DFT results

At the PBEsol+DMFT level, hexagonal La3RhAg2In3 [P-62m] shows an electronic heat capacity coefficient of 24.309 mJ/(mol K²).
At the PBEsol+DMFT level, trigonal TiSnPtSe6 [P312] (P = 6 GPa) shows an electronic heat capacity coefficient of 3.726 mJ/(mol K²).
Measurements on unstrained MnB (Pnma) find a Sommerfeld coefficient of 5.48 mJ/(mol K²). According to PBEsol+DMFT, orthorhombic MnB [Cmcm] ((001)-plane biaxial strain: +1%) has an electronic heat capacity coefficient of 20.06 mJ/(mol K²).
At the PBEsol+DMFT level, rhombohedral NbTiCo10 [R-3] shows an electronic heat capacity coefficient of 98.62 mJ/(mol K²).
In the lab, NbSe2 (P63/mmc) shows a Sommerfeld coefficient of 20.49 mJ/(mol K²). According to PBEsol+DMFT, 3R-NbSe2 has an electronic heat capacity coefficient of 8.013 mJ/(mol K²).
According to PBEsol+DMFT, La2Ni2O3N [Fmmm] has an electronic heat capacity coefficient of 17.448 mJ/(mol K²).
According to PBEsol+DMFT, hexagonal Pt3Rh [P-6m2] (lattice fixed to that of Pt3Au) has an electronic heat capacity coefficient of 23.464 mJ/(mol K²).
At the PBEsol+DMFT level, orthorhombic TaNbMn [Ima2] shows an electronic heat capacity coefficient of 8.982 mJ/(mol K²).
At the PBEsol+DMFT level, orthorhombic TiWCo5CuAl4 [Pmmm] shows an electronic heat capacity coefficient of 35.56 mJ/(mol K²).
According to PBEsol+DMFT, ZrRu3O8 [Immm] (on the lattice of TiRu3O8) has an electronic heat capacity coefficient of 56.42 mJ/(mol K²).
According to PBEsol+DMFT, rhombohedral Mo2RuNiSi2 [R3m] has an electronic heat capacity coefficient of 26.574 mJ/(mol K²).
At the PBEsol+DMFT level, tetragonal Ni12In2AlGa [I4/mmm] shows an electronic heat capacity coefficient of 92.58 mJ/(mol K²).